DFT results

At the PBEsol level, A15 Nb3Al shows a volume of the unit cell (8 atoms) of 136.2 Å³.
According to r2SCAN, Hf4In2BO (P-3m1, #164) has a unit-cell volume of 143.4 Å³ and a number of atoms in the cell of 8.
According to r2SCAN, Sr2RhRuO6 (R-3, #148) has a conventional cell volume (hexagonal axes, 30 atoms) of 364.2 Å³.
At the SevenNet-l3i5 (machine-learned potential) level, TaMo (P4/nmm) shows a volume of the unit cell of 135.4 Å³ and a number of formula units Z of 4.
At the PBE+D3(BJ) level, ScSbSeTe2 (P2_1/m, #11) shows a volume of the conventional unit cell of 286.0 Å³ and a number of formula units Z of 2.
According to r2SCAN, Ag15Cd4O20 (R3, #146) has a conventional cell volume (hexagonal axes) of 3140 Å³, a number of atoms in the cell of 234 and a volume per atom of 13.42 Å³.
At the PBEsol level, La3Sb2Se3 (P4/nmm, #129) shows a conventional cell volume (Z = 2) of 436.3 Å³.
According to SevenNet-l3i5 (machine-learned potential), CsTlTcFCl5 (P42mc) has a cell volume V of 541.6 Å³ and a number of formula units Z of 2.
According to r2SCAN, Bi2Zn (I4/mmm, #139) has a volume of the conventional unit cell of 167.1 Å³, a number of atoms in the cell of 6 and a volume per atom of 27.85 Å³.
According to r2SCAN, RbCa2Th2Ti4VO16 (P2_1/c, #14) has a unit cell volume (Z = 2) of 664.6 Å³ and a volume per atom of 12.78 Å³.
According to r2SCAN, YFeCoSi2 (I-4m2) has a volume of the conventional unit cell of 146.8 Å³, a number of atoms in the cell of 10 and a volume per atom of 14.68 Å³.
According to PBEsol, Sr2AuIn3 (Cm, #8) has a unit cell volume (12 atoms) of 326.2 Å³.
At the SevenNet-l3i5+D3(BJ) (machine-learned potential) level, LuScH2Br4 (P-6, #174) shows a cell volume V of 476.4 Å³ and a number of formula units Z of 3.
According to r2SCAN, Ti6C2N (C2/m, #12) has a volume of the conventional unit cell of 232.9 Å³ and a number of formula units Z of 2.
According to r2SCAN, BaPb(CN2)2 (R-3m) has a cell volume V (hexagonal axes) of 453.8 Å³ and a number of formula units Z of 3.
According to r2SCAN, Ba4Zr3TiO12 (P4/mmm, #123) has a volume of the unit cell of 287.4 Å³ and a number of formula units Z of 1.
At the r2SCAN level, rocksalt ScSe shows a unit cell volume (8 atoms) of 162.8 Å³ and a volume per atom of 20.35 Å³.
At the PBEsol level, fluorite-type SiO2 shows a unit-cell volume (Z = 4) of 94.02 Å³ and a volume per atom of 7.835 Å³.
At the r2SCAN+rVV10 level, K2CuAlAs2 (Ibam, #72) shows a unit-cell volume of 554.2 Å³ and a number of atoms in the cell of 24.
According to LDA, InAg2Sb (Pmmm, #47) (remark: doubtful: it relaxed to a cell whose proportions differ from the given one's by over 8%) has a cell volume V (4 atoms) of 85.81 Å³ and a volume per atom of 21.45 Å³.
At the r2SCAN level, Cs4BSe2I3 (P2/m, #10) shows a volume of the conventional unit cell (10 atoms) of 452.9 Å³.
At the r2SCAN level, BeTiN2 (Pna2_1, #33) shows a unit cell volume (Z = 4) of 154.2 Å³ and a volume per atom of 9.640 Å³.
At the HSE06 level, Cu2Ti3O7 (C2/m, #12) shows a volume of the unit cell of 341.5 Å³ and a number of formula units Z of 2.
According to PBEsol, ScAlO3 (I4/mcm, #140) has a cell volume V (Z = 4) of 186.7 Å³ and a volume per atom of 9.334 Å³.